{"formula": "YNi5As2", "sg": "Immm", "xc": "DFT (r2SCAN)", "energy above hull [meV/atom]": 66, "cohesive energy [eV/atom]": 4.65, "states at Fermi level [per eV per atom]": 0.69, "unenhanced Sommerfeld coefficient [mJ/(mol K²)]": 12.96, "density [g/cm³]": 7.97}